Q: What does r2SCAN with HSE06's shift give for a-Se0.43S0.3As0.27 (remark: a learned potential made the glass)?
A: The refractive index at 1550 nm is 2.580.

Q: What does r2SCAN with HSE06's shift give for a-S0.57Ge0.25Sb0.18 (remark: a learned potential made the glass)?
A: The refractive index at 1550 nm is 2.723.